First-principles data

The (0001) surface of RuIr [P-6m2] was studied in r2SCAN, where its energy of adsorption of H2O (r²SCAN meta-GGA) equals -0.61 eV, its energy of adsorption of NH3 (r²SCAN meta-GGA) equals -1.14 eV and its ΔE_ad(H2O) − ΔE_ad(NH3) from DFT with r²SCAN equals 0.537 eV.
orthorhombic Cs2Li2TiTe4 [No. 21] was studied in r2SCAN+rVV10, where its elastic modulus c11 equals 32.1 GPa, its elastic modulus c12 equals 10.8 GPa, its elastic modulus c13 equals 5.7 GPa, its elastic modulus c22 equals 24.3 GPa, its elastic modulus c23 equals 11.4 GPa and its elastic modulus c33 equals 34.2 GPa.
Within r2SCAN+rVV10, monoclinic FrTiPo2 [No. 15] is found to have an average Fr Bader charge of 0.77 e, an average Ti Bader charge of 1.29 e and an average Po Bader charge of -1.03 e.
Within GAM, monoclinic Zn2Y2Cu2As3P [No. 8] (remark: doubtful: the gap is so narrow that the bands may be crossed or inverted) is found to have a calculated band gap E_g of 0.11 eV.